crystal & method & unit cell volume [Å³] & number of formula units Z \\
\hline
monoclinic Ga$_2$O$_3$ & r²SCAN & 211.2 & 4 \\